{"compound": "Zr8V", "space_group": "I4/mmm", "system": "-3% biaxial strain in the (001) plane", "method": "PBEsol+DMFT", "electronic specific-heat coefficient γ [mJ/(mol K²)]": 53.271}
{"compound": "RuTa", "space_group": "P4/mmm, no. 123", "system": "(100) in-plane biaxial strain of -0.5%", "method": "PBEsol+DMFT", "electronic specific-heat coefficient γ [mJ/(mol K²)]": 4.972}
{"compound": "NbWMoSe6", "space_group": "P3m1", "method": "PBEsol+DMFT", "electronic specific-heat coefficient γ [mJ/(mol K²)]": 7.821}
{"compound": "MoNi7", "space_group": "Fm-3m", "method": "PBEsol+DMFT", "electronic specific-heat coefficient γ [mJ/(mol K²)]": 28.672}